First-principles data

formula; symmetry; case; method; result
tetragonal Sn2Au2Ba; I4/mmm, #139; -; r2SCAN; "mean Bader basin volume (Ba) 27.7 Å³; mean Bader basin volume (Au) 27.5 Å³; mean Bader basin volume (Sn) 25.7 Å³"
cubic InNa; Fd-3m, #227; electron carriers; HSE06 + spin-orbit coupling; "Seebeck coefficient at 300 K (doping 1e+18 per cm³) -14 μV/K; Seebeck coefficient at 300 K (doping 1e+19 per cm³) -14 μV/K; Seebeck coefficient at 300 K (doping 1e+20 per cm³) -15 μV/K; Seebeck coefficient at 300 K (doping 1e+21 per cm³) -19 μV/K"
tetragonal BiCa2Cs2As; P4mm, #99; -; r²SCAN shifted to the HSE06 gap + spin-orbit coupling; "theoretical onset above band gap 0.24 eV; onset of direct absorption at 10 per μm 2.30 eV; direct absorption at 589 nm 5.7 per μm; efficiency of an ideal solar cell 0.5 μm thick by direct absorption 25.5 %"
orthorhombic SnAgTeSe4; Imma, #74; -; r²SCAN+rVV10; "states at the Fermi level per eV per atom of its element (Ag 4d) 0.054; states at the Fermi level per eV per atom of its element (Sn 5s) 0.59; states at the Fermi level per eV per atom of its element (Sn 5p) 0.022; states at the Fermi level per eV per atom of its element (Te 5s) 0.007; states at the Fermi level per eV per atom of its element (Te 5p) 0.24; states at the Fermi level per eV per atom of its element (Se 4p) 0.38"
hexagonal IrNiTi; P6_3/mmc, #194; -; r2SCAN; "plasma energy 4.2 eV; root mean square Fermi speed 0.36 ×10⁶ m/s; states of both spins at Fermi level 0.68 per eV per atom; electron phonon coupling lambda 0.40; transport electron phonon coupling 0.41; phonon energy below which half of the transport coupling lies 19 meV"
monoclinic Cd2Se3S; Pc, #7; -; HSE06; theoretical band gap 1.61 eV
orthorhombic ZnCd2Se2S; Cmc2_1, #36; H interstitial (H_i), under the most favorable growth conditions for the defect; r²SCAN+rVV10 with HSE06 band edges; "formation energy with Fermi level at valence band top (charge +1) 0.58 eV; formation energy with Fermi level at valence band top (charge -1) 3.82 eV"
tetragonal RhTiCa; P4/nmm, #129; -; r2SCAN; "interband ε2 (3 eV) 11; interband ε2 (5 eV) 11"